Formula; Symmetry; Case; Theory; Result
BaInO₆Te; P312; -; r2SCAN meta-GGA; site moments (O) 0.16 μB
CoIn₅Tm; P4/mmm; -; r2SCAN meta-GGA; "rms displacement at 298 K (Tm, c) 0.084 Å; rms displacement at 298 K (Tm, perpendicular to c) 0.080 Å; rms displacement at 298 K (Co, c) 0.097 Å; rms displacement at 298 K (Co, perpendicular to c) 0.081 Å; rms displacement at 298 K (In, c) 0.090 Å; rms displacement at 298 K (In, perpendicular to c) 0.094 Å"
Cu₂K₂S₄Th; C2/m; temp. 300 K; r2SCAN meta-GGA; "cubic forces at classical thermal displacements percent of harmonic 23; four phonon percent of heat carrying phonons scattering 17; tunnelling percent of conductivity 9"
Ge₂N₄Ti; R3̄m; -; r2SCAN meta-GGA; "density 4.99 g/cm³; energy above competing phases 58 meV/atom; cohesive energy 5.13 eV/atom"
RbIn5Br6; C2/m; -; HSE06 hybrid DFT; calculated band gap 2.1 eV
beta-NaFeO2-type GaLiSe₂; -; -; r2SCAN meta-GGA; "spontaneous polarisation 55.3 μC/cm²; switching barrier upper bound 151 meV/atom; polar well depth upper bound 151 meV/atom; ideal switching field upper bound 39.4 MV/cm; non-polar reference's energy above the crystal 151 meV/atom"
tetragonal CoO₆OsSr₂(1 0 0) surface; -; terminated by a half-occupied layer of O over a half-occupied layer of O and Sr₂CoOsO₂; r2SCAN meta-GGA; "moment within spheres of topmost atoms (Os) 0.66 μB; moment within spheres of topmost atoms (Co) 2.43 μB"
SnTe₂Zn; P6₃mc; isolated sheet, 1 monolayer; rVV10; cleavage energy 0.4 J/m²
Fd-3m SrPd2(110) on Im-3m Mo(110); -; -; r2SCAN+rVV10; "work of separation 3.29 J/m²; shortest distance across 2.49 Å; contact potential -0.85 eV"
L21 InPt₂Sc; -; -; r2SCAN meta-GGA; "elastic constant (C11) 164 GPa; elastic constant (C12) 155 GPa; elastic constant (C44) 72.5 GPa"
Cd₂Hg₂MgS₆Zn; Cm; -; SevenNet-0 (machine-learned potential); energy of formation -0.6 eV per atom
CaCu3In2; Cmcm; -; r2SCAN meta-GGA; "electrons per atom (filled shells, Cu 3d) 9.8; band centre from the Fermi level (filled shells, Cu 3d) -3.05 eV; electrons per atom (filled shells, In 5s) 1.3; band centre from the Fermi level (filled shells, In 5s) -5.80 eV; electrons per atom (filled shells, In 5p) 2.7; band centre from the Fermi level (filled shells, In 5p) -2.92 eV"